Computed values

compound; symmetry; method; calculated band gap [eV]
Hf2NiGe2; C2/m; DFT-HSE06; 0.00